Computed values

a-ZrO2 with a HfMo overlayer was studied in r2SCAN with HSE06 band edges (remark: a learned potential made the glass; doubtful), where its Schottky barrier Φ_p equals 4.17 eV. Within DFT-HSE06, the point defect F(Te) in ordered SnTe0.5S1.5 (C2/m) (remark: further charges may be stable) is found to have a (+/0) donor level above the valence band of 1.03 eV and a (+/0) donor level below the conduction band of 0.03 eV. HfTa63N64 (Fm-3m) (no spin) was studied in DFT-r2SCAN, where its calculated E_g equals 0.00 eV. Within DFT-HSE06, the point defect In(Al) (site 3 of 4) in Ti3Al7 (P-1) (1-in-21 replacement) is found to have a N(E) within ~0.4 eV of E_F of 0.347 states/eV per atom. Within DFT-PBEsol, In2Al4N3P3 (P3m1) is found to have a lowest Γ-point phonon frequency excluding acoustic modes (imaginary reported as negative) of 50.21 cm^-1. Ca3CuZn (C2/m) was studied in DFT-r2SCAN, where its main component V_zz of the EFG tensor at Cu equals 2.74 ×10²¹ V/m², its electric field gradient asymmetry η at the copper nucleus equals 0.48, its Cu quadrupolar coupling constant C_Q (absolute value) equals 14.6 MHz, its highest zero-field quadrupole resonance frequency of the Cu nuclei equals 7.55 MHz, its main component V_zz of the EFG tensor at Zn equals -1.44 ×10²¹ V/m² and its electric field gradient asymmetry η at the zinc nucleus equals 0.53. Within DFT-r2SCAN, SrCu (Pnma) is found to have a L* of 83, an a* of -1, a b* value of 13 and a colour coordinate C* (CIELAB) of 13. Within HSE06+SOC, p-type transport in Ba5Hf4S13 (I4/mmm) is found to have an absolute Seebeck coefficient S(T = 300 K) at doping level N = 1e+18 cm⁻³ of 643 μV K⁻¹, an absolute Seebeck coefficient S(T = 300 K) at doping level N = 1e+19 cm⁻³ of 446 μV K⁻¹, an absolute Seebeck coefficient S(T = 300 K) at doping level N = 1e+20 cm⁻³ of 260 μV K⁻¹ and an absolute Seebeck coefficient S(T = 300 K) at doping level N = 1e+21 cm⁻³ of 83 μV K⁻¹.